Computed values

## Ti2TaZnC (P4/mmm)
r2SCAN results
G: 98.2 GPa
E: 249 GPa
Poisson's ratio: 0.27
ρ: 8.07 g/cc
bulk modulus −V(∂P/∂V): 179 GPa
universal anisotropy factor AU: 0.50

## La2(SeO3)3 (Pnma)
r2SCAN results
Bader partial charge averaged over La sites: 2.30 e
Bader partial charge averaged over Se sites: 2.05 e
Bader partial charge averaged over O sites: -1.19 e

## NiGe4 (I4/mmm)
r2SCAN results
g(EF): 0.39 per eV per atom

## Lu7YO12 (I212121)
r2SCAN results
mean Bader basin volume V_Bader of Lu: 12.3 Å3
mean Bader basin volume V_Bader of Y: 12.7 Å3
mean Bader basin volume V_Bader of O: 15.1 Å3

## AgF (Pm-3m)
r2SCAN results
CIELAB lightness L*: 46
CIE a*: 1
CIELAB b*: -1
chroma in the CIE L*a*b* colour space: 2

## EuPt2 (Fd-3m)
r2SCAN results
G: 62.4 GPa
E: 164 GPa
Poisson's ratio: 0.31
ρ: 15.5 g/cc
bulk modulus −V(∂P/∂V): 146 GPa
universal anisotropy factor AU: 0.15

## InIrSe3 (R-3)
r2SCAN results
conduction-band density-of-states effective mass: 1.4 m₀
effective density of states in the conduction band at 300 K: 4.1e+19 cm⁻³
ΔE to next CB: 0.45 eV
effective mass of holes: 1.1 m₀
density-of-states mass md* for holes: 4.2 m₀
valence band effective density of states Nv at 300 K: 2.2e+20 cm⁻³

## Sr4Ge3Si (Pmm2)
r2SCAN results
11 component of the elastic stiffness tensor in Voigt notation: 83.1 GPa
12 component of the elastic stiffness tensor in Voigt notation: 25.3 GPa
13 component of the elastic stiffness tensor in Voigt notation: 20.6 GPa
22 component of the elastic stiffness tensor in Voigt notation: 89.3 GPa
23 component of the elastic stiffness tensor in Voigt notation: 25.7 GPa
33 component of the elastic stiffness tensor in Voigt notation: 75.8 GPa

## BaSr2CaAg (P4/mmm)
r2SCAN results
volume-normalized absorption cross section of a small nanosphere in water (400–700 nm): 55 μm²/μm³
volume-normalized absorption cross section of a small nanosphere in water (700–1350 nm): 9.1 μm²/μm³

## Pa2O4F (R-3m)
r2SCAN results
interband ε2 at 0.5 eV: 7.0
interband ε2 at 0.75 eV: 4.3
interband ε2 at 1 eV: 3.3
interband ε2 at 1.25 eV: 1.3
interband ε2 at 1.5 eV: 0.56
interband ε2 at 2 eV: 0.24

## Ca2PtO4 (Pbam)
r2SCAN results
cell volume per atom: 13 A^3/atom

## AgCuSbO4 (Imma)
r²SCAN+U results
ΔE_hull: 48 meV atom⁻¹
ρ: 6.61 g/cc
formation energy E_f calculated with spin–orbit coupling (SOC): -1.063 eV atom⁻¹

## α-quartz SiO2 (P3221), vacancy on the oxygen sublattice adjacent to a zirconium dopant on a silicon site (V_O–Zr_Si)
r2SCAN results
metastable (+/0) level relative to the valence band maximum: 1.96 eV

## ordered Mg2Ta0.5Nb0.5N3 (Cm)
SCAN+rVV10 results
cell volume per atom: 13 A^3/atom

## Ba2NiRhZn6 (R-3m)
r2SCAN results
G: 23.1 GPa
E: 61.2 GPa
Poisson's ratio: 0.33
ρ: 6.44 g/cc
bulk modulus −V(∂P/∂V): 58.2 GPa
universal anisotropy factor AU: 4.3

## NH4LiPO3F (P21/c)
r²SCAN+rVV10 results
specific heat at constant volume at 298 K: 1.13 kJ/(kg K)

## La4AuGeN (Cmcm)
r2SCAN results
percentage of solar radiation absorbed by an opaque slab: 51 %
visible light transmission (VLT) through a 10 nm film: 33 %
spectral extent of optical hyperbolicity: 0.00 eV
average interband ε₂ between 800 and 2500 nm: 28

## Sr2NiPdO5 (Cmc21)
r²SCAN+U shifted to the HSE06 gap results
refractive index for 589 nm light polarised parallel to the a-axis: 2.72
index of refraction along b at a wavelength of 589 nm: 2.73
index of refraction along c at a wavelength of 589 nm: 2.40

## Al2GeO5 (Cmcm), free holes
r²SCAN with spin–orbit coupling results
thermopower at 900 K for a doping level of 1e+18 cm⁻³: 874 μV K⁻¹
thermopower at 900 K for a doping level of 1e+19 cm⁻³: 676 μV K⁻¹
thermopower at 900 K for a doping level of 1e+20 cm⁻³: 478 μV K⁻¹
thermopower at 900 K for a doping level of 1e+21 cm⁻³: 282 μV K⁻¹

## ordered Sr0.5Ca0.5S (P4/nmm)
r²SCAN+rVV10 results
dE_g/dP: -39.4 meV/GPa
calculated band-gap deformation potential dE_g/d ln V: 2.28 eV
calculated volume deformation potential of the minimum direct band gap: 2.28 eV
bulk modulus −V(∂P/∂V): 58.0 GPa

## CrSb(PO4)2 (P21/m)
r²SCAN+U results
44 component of the elastic stiffness tensor in Voigt notation: 46.2 GPa
55 component of the elastic stiffness tensor in Voigt notation: 26.2 GPa
66 component of the elastic stiffness tensor in Voigt notation: 39.1 GPa
15 component of the elastic stiffness tensor in Voigt notation: -16.2 GPa
25 component of the elastic stiffness tensor in Voigt notation: 16.1 GPa
35 component of the elastic stiffness tensor in Voigt notation: -18.3 GPa

## K2CrBr4 (P4/mmm)
r²SCAN+U+rVV10 results
in-plane (ab) electron effective mass: 5.4 m₀
electron mass parallel to the c-axis: 37 m₀

## TiWB (Cmcm)
r2SCAN results
ρλ along the worst axis: 26.0 ×10⁻¹⁶ Ω m²

## Rb3Ba2RhO6 (C2/m)
r²SCAN shifted to the HSE06 gap results
refractive index at 589 nm in a direction 35° from the a axis: 1.50
refractive index at 589 nm at 44° to the c axis: 1.87
RI at 589 nm (vibration direction 38° from b): 2.14

## Pd2Bi (Cmc21)
r2SCAN results
unscreened free-carrier plasma energy ħω_p: 3.04 eV
−Re(ε)/Im(ε) at a wavelength of 633 nm: 0.34
percentage of solar radiation absorbed by an opaque slab: 37 %
visible light transmission (VLT) through a 10 nm film: 26 %
spectral extent of optical hyperbolicity: 0.00 eV
average interband ε₂ between 800 and 2500 nm: 55

## cubic InP (110)/tetragonal AlGaAs2 (100) [zincblende (110)] interface
r²SCAN+rVV10 results
work of separation W_sep: 1.93 J m⁻²
shortest nearest-neighbor distance across the interface: 2.35 Å
interface dipole potential: -0.0644 eV

## Cs2Rb3PuO6 (C2/m)
r2SCAN results
volume magnetization μ0M: 0.044 T

## Sm2ZnAl (P4/mmm)
PET-OMat-S (machine-learned potential) results
remark: without LO-TO splitting
maximum zone-center phonon frequency (no LO-TO splitting): 215 1/cm

## tetragonal Ba4Sb2O (001)/tetragonal Bi2O2Se (112) interface
r²SCAN+rVV10 results
work of separation W_sep: 1.23 J m⁻²
shortest nearest-neighbor distance across the interface: 2.63 Å

## monoclinic HfO2 (P21/c), yttrium dopant on a hafnium site adjacent to a lanthanum dopant on a hafnium site (Y_Hf–La_Hf)
r2SCAN results
lowest energy found at a separation of 4.54 Å relative to the nearest-neighbor pair (charge state -2): -0.04 eV

## Sc6In2O (Fm-3m), (110) surface
r2SCAN results
specific surface energy: 1.3 J m⁻²

## ordered Cu7Ge0.5Si0.5 (Amm2)
r2SCAN results
heat of formation: 0.0 eV atom⁻¹